r2SCAN predicts that Sc3TeSe (space group P2_1/m) has an elastic tensor component C44 of 48.2 GPa, an elastic tensor component C55 of 28.5 GPa, an elastic tensor component C66 of 58.9 GPa, an elastic tensor component C15 of 6.5 GPa, an elastic tensor component C25 of 8.5 GPa and an elastic tensor component C35 of -9.2 GPa.
r2SCAN gives BaAl4O7 (space group C2/c) an elastic tensor component C11 of 169 GPa, an elastic tensor component C12 of 73.7 GPa, an elastic tensor component C13 of 65.7 GPa, an elastic tensor component C22 of 196 GPa, an elastic tensor component C23 of 56.5 GPa and an elastic tensor component C33 of 214 GPa.
r2SCAN predicts that La8CuSi2 (space group C2/m) has an elastic tensor component C44 of 26.4 GPa, an elastic tensor component C55 of 14.9 GPa, an elastic tensor component C66 of 23.0 GPa, an elastic tensor component C15 of -9.5 GPa, an elastic tensor component C25 of -0.6 GPa and an elastic tensor component C35 of -2.9 GPa.
r2SCAN gives Ag9BS6 (space group P1) an elastic tensor component C24 of -1.6 GPa, an elastic tensor component C25 of 1.0 GPa, an elastic tensor component C26 of 4.6 GPa, an elastic tensor component C34 of 0.3 GPa, an elastic tensor component C35 of 0.3 GPa and an elastic tensor component C36 of 1.7 GPa.